compound, symmetry, theory, magnetic moment [μ_B/atom]
La4Mn, P-3m1, GGA-PBE, 0.59